We ran r2SCAN on Br3 Fr2 I2 Na3 in C2/m and found that its conventional cell volume (Z = 2) is 792.7 Å³.
We ran r2SCAN+rVV10 on Rb2Pt3O4 in R-3m and found that its conventional cell volume (hexagonal axes, Z = 3) is 518.9 Å³.
We ran r2SCAN on hexagonal antiperovskite LiBa₃N and found that its conventional cell volume (Z = 2) is 409.5 Å³.
When Co3 Mg1 Ti2 in P4/mmm is calculated with r2SCAN, the conventional cell volume (6 atoms) is 80.88 Å³.